Calculated properties

Crystal	Symmetry	Functional	In–In nearest-neighbor distance [Å]	Mg–In nearest-neighbor distance [Å]	Mg–Mg nearest-neighbor distance [Å]	La–In nearest-neighbor distance [Å]
In2LaMg6	P4/mmm	r²SCAN	2.77	2.88	3.17	3.54